amorphous Ge35Sb8Se57 by r2SCAN+rVV10 (remark: a learned potential made the glass) → harmonic cV at 500 K 0.305 J g⁻¹ K⁻¹, harmonic cV at 600 K 0.307 J g⁻¹ K⁻¹